SnSi5 [P3m1], +1.5% biaxial strain in the (0001) plane / SCAN / energy relative to the unstrained cell 6.190 meV/atom / mean in-plane stress, positive in tension 2.917 GPa
CoPd$_4$In$_3$ [P2/m, No. 10], (001) biaxial strain, ε = +0.8% / PET-OMat-S (machine-learned potential) / energy relative to the unstrained cell 0.562 meV/atom / mean in-plane stress, positive in tension 0.688 GPa
SiO$_2$ [P2$_1$2$_1$2$_1$, No. 19], (001)-plane biaxial strain: +1%, cell clamped out of plane / Tersoff (force field) / energy relative to the unstrained cell 0.942 meV/atom / mean in-plane stress, positive in tension 1.018 GPa
cubic CsYbCl$_3$, +2.4% [110] uniaxial strain, lateral dimensions fixed / SG4 (remark: 4f levels left out) / energy relative to the unstrained cell 2.352 meV/atom / uniaxial stress, positive in tension 1.125 GPa
P2-NaCoO$_2$, under +1.5% shear between [1$\bar{1}$00] and [0001] / DFT-PBEsol / energy relative to the unstrained cell 0.394 meV/atom / shear stress 0.911 GPa
Ga$_2$Te$_5$ [I4/m, No. 87], under +1.2% shear between [001] and [110] / PET-MAD-S 1.6 (machine-learned potential) / energy relative to the unstrained cell 0.244 meV/atom / shear stress 0.189 GPa
Ag$_9$InSn$_2$ [P$\bar{6}$m2, No. 187], (0001) biaxial strain, ε = -1.5% / PET-OMat-S (machine-learned potential) / energy relative to the unstrained cell 4.122 meV/atom / mean in-plane stress, positive in tension -2.288 GPa
chalcopyrite-type CuPN$_2$, uniaxial [001] strain of +2.4% / TM / energy relative to the unstrained cell 3.321 meV/atom / uniaxial stress, positive in tension 4.983 GPa
Ga$_4$AlAs$_2$Sb$_3$ [Imm2, No. 44], (100)-plane biaxial strain: +2%, cell clamped out of plane / DFT-r2SCAN / energy relative to the unstrained cell 9.222 meV/atom / mean in-plane stress, positive in tension 2.756 GPa
D022 TaAl3 [I4/mmm], -1% biaxial strain in the (001) plane / EAM (force field) / energy relative to the unstrained cell 1.375 meV/atom / mean in-plane stress, positive in tension -1.372 GPa
YTlSSe [P-6m2], -1.2% uniaxial strain along [0001] / DFT-PBEsol / energy relative to the unstrained cell 0.809 meV/atom / uniaxial stress, positive in tension -0.814 GPa
In$_7$P$_6$Sb [R3m, No. 160], under +3% shear between [1$\bar{1}$00] and [11$\bar{2}$0] / DFT-r2SCAN / energy relative to the unstrained cell 2.405 meV/atom / shear stress 1.000 GPa